Crystal & Space group & System & Theory & Result \\
\hline
ordered Mo₀.₇₅W₀.₂₅Se₃ & R-3, no. 148 & - & DFT (r2SCAN) & highest Gamma-point phonon wavenumber of the calculated cell 265.6 cm^-1; energy of mixing ΔE_mix (reference states: WSe₃ and MoSe₃, both in space group Im-3) 0.795 meV atom⁻¹ \\
ordered Ga₁.₅Al₀.₅NSb & Cmm2, no. 35 & - & PET-OMat-S (machine-learned potential) & highest Gamma-point phonon wavenumber of the calculated cell 655.9 cm^-1 \\
CdAgICl₂ & Cm, no. 8 & - & DFT (r2SCAN) & highest Gamma-point phonon wavenumber of the calculated cell 239.1 cm^-1 \\
CdSiN₂ & I-42d, no. 122 & - & DFT-LDA & highest Gamma-point phonon wavenumber of the calculated cell 917.3 cm^-1 \\
VInF3 & Pm-3m & -2% biaxial strain in the (111) plane & PBE0 & highest Gamma-point phonon wavenumber of the calculated cell 500.6 cm^-1; largest atomic spin magnetic moment 2.439 Bohr magnetons; energy difference ΔE with respect to the unstrained lattice 3.324 meV atom⁻¹; mean in-plane stress σ∥ (positive = tensile) -1.806 GPa \\
Ni₂CuAl₃ & Imma, no. 74 & - & EAM (force field) & highest Gamma-point phonon wavenumber of the calculated cell 314.0 cm^-1; energy of mixing ΔE_mix (reference states: AlCu and AlNi, both in space group P6/mmm) 2.559 meV atom⁻¹ \\
ordered In₀.₅Ga₀.₂₅Al₀.₂₅As₀.₅P₀.₅ & Cm, no. 8 & - & SOGGA11 & highest Gamma-point phonon wavenumber of the calculated cell 401.9 cm^-1; energy of mixing ΔE_mix (reference states: In₂GaAlAs₄ and In₂GaAlP₄, both in space group Cm) 4.677 meV atom⁻¹ \\
tungsten(VI) sulfide & P4/ncc, no. 130 & - & HISS & highest Gamma-point phonon wavenumber of the calculated cell 588.4 cm^-1 \\
ordered In₀.₇₅Ga₀.₂₅As & Pmm2, no. 25 & - & PET-OMAD-S+D3(BJ) (machine-learned potential) & highest Gamma-point phonon wavenumber of the calculated cell 249.6 cm^-1 \\
Rb2PdAs2 & Cmcm & - & DFT (r2SCAN) & highest Gamma-point phonon wavenumber of the calculated cell 287.7 cm^-1 \\
CdK₂Br₃Cl & Cm, no. 8 & - & hybrid DFT (HSE06) & highest Gamma-point phonon wavenumber of the calculated cell 219.6 cm^-1; energy of mixing ΔE_mix (reference states: K₂CdBr₄ and K₂CdCl₄, both in space group C2/m) 2.178 meV atom⁻¹ \\
GaAl3As2PSb & Pm & - & hybrid DFT (HSE06) & highest Gamma-point phonon wavenumber of the calculated cell 413.1 cm^-1; energy of mixing ΔE_mix (reference states: GaAl₃As₃Sb and GaAl₃P₃Sb, both in space group Amm2) 1.441 meV atom⁻¹ \\